According to r²SCAN, harmonic, at constant volume, YGa<sub>2</sub> in P6/mmm (element: Ga) has a harmonic heat capacity C<sub>V</sub> at 298 K (r2SCAN) of 71.1 J/(mol K).
At the r²SCAN+rVV10, harmonic, at constant volume level, SnSbP in Pbam shows a harmonic heat capacity C<sub>V</sub> at 298 K (r2SCAN) of 69.9 J/(mol K).
According to r²SCAN+rVV10, harmonic, at constant volume, Ga<sub>2</sub>Se<sub>5</sub> in P2<sub>1</sub>2<sub>1</sub>2 has a harmonic heat capacity C<sub>V</sub> at 298 K (r2SCAN) of 165.2 J/(mol K).
At the r²SCAN, harmonic, at constant volume level, Mg32GeSi15 in Im-3m (element: Ge) shows a harmonic heat capacity C<sub>V</sub> at 298 K (r2SCAN) of 1075 J/(mol K).
At the r²SCAN, harmonic, at constant volume level, CaZn<sub>5</sub> in P6/mmm shows a harmonic heat capacity C<sub>V</sub> at 298 K (r2SCAN) of 143.4 J/(mol K).
According to r²SCAN, harmonic, at constant volume, LiV<sub>2</sub>N<sub>3</sub> in Cmcm has a harmonic heat capacity C<sub>V</sub> at 298 K (r2SCAN) of 108.0 J/(mol K).
According to r²SCAN, harmonic, at constant volume, YZr<sub>2</sub>N<sub>3</sub> in P-3m1 has a harmonic heat capacity C<sub>V</sub> at 298 K (r2SCAN) of 120.0 J/(mol K).
According to r²SCAN, harmonic, at constant volume, BaCu2Se2 in Pnma has a harmonic heat capacity C<sub>V</sub> at 298 K (r2SCAN) of 121.0 J/(mol K).